According to r2SCAN meta-GGA, NbRuPd (space group C2/m) has a formation energy relative to the convex hull of 77 meV per atom, an E_coh of 5.89 eV/atom, a N(EF) of 0.52 per eV per atom, a band-structure Sommerfeld coefficient γ_band of 3.69 mJ/(mol K²) and a density ρ of 10.81 g/cc.
According to r2SCAN meta-GGA, V6PtSn (space group Pm-3) has a formation energy relative to the convex hull of 65 meV per atom, an E_coh of 4.89 eV/atom, a N(EF) of 1.03 per eV per atom, a band-structure Sommerfeld coefficient γ_band of 19.36 mJ/(mol K²), a density ρ of 8.81 g/cc and a formation energy E_f calculated with spin–orbit coupling (SOC) of -0.276 eV/atom.
According to r2SCAN meta-GGA, Sc6Rh2Ag (space group Immm) has a formation energy relative to the convex hull of 43 meV per atom, an E_coh of 4.74 eV/atom, a N(EF) of 1.03 per eV per atom, a band-structure Sommerfeld coefficient γ_band of 21.87 mJ/(mol K²) and a density ρ of 5.20 g/cc.
According to r2SCAN meta-GGA, MgZr2 (space group I4/mmm) has a formation energy relative to the convex hull of 13 meV per atom, an E_coh of 4.37 eV/atom, a N(EF) of 0.77 per eV per atom, a band-structure Sommerfeld coefficient γ_band of 5.43 mJ/(mol K²) and a density ρ of 4.92 g/cc.
At the r2SCAN meta-GGA level, Sr2Ni7P4 (space group Pmn21) shows a formation energy relative to the convex hull of 17 meV per atom, an E_coh of 4.57 eV/atom, a N(EF) of 0.59 per eV per atom, a band-structure Sommerfeld coefficient γ_band of 18.1 mJ/(mol K²) and a density ρ of 6.20 g/cc.
According to r2SCAN meta-GGA, Y2RhCu3 (space group Fmmm) has a formation energy relative to the convex hull of 68 meV per atom, an E_coh of 4.60 eV/atom, a N(EF) of 0.58 per eV per atom, a band-structure Sommerfeld coefficient γ_band of 8.22 mJ/(mol K²) and a density ρ of 7.07 g/cc.
At the r2SCAN meta-GGA level, Sr2PdSn6 (space group P-3m1) shows a formation energy relative to the convex hull of 46 meV per atom, an E_coh of 3.51 eV/atom, a N(EF) of 0.37 per eV per atom, a band-structure Sommerfeld coefficient γ_band of 7.74 mJ/(mol K²), a density ρ of 6.80 g/cc and a formation energy E_f calculated with spin–orbit coupling (SOC) of -0.481 eV/atom.
According to r2SCAN meta-GGA, Zr2NbPt (space group P4/mmm) has a formation energy relative to the convex hull of 94 meV per atom, an E_coh of 6.40 eV/atom, a N(EF) of 0.85 per eV per atom, a band-structure Sommerfeld coefficient γ_band of 8.04 mJ/(mol K²), a density ρ of 10.29 g/cc and a formation energy E_f calculated with spin–orbit coupling (SOC) of -0.523 eV/atom.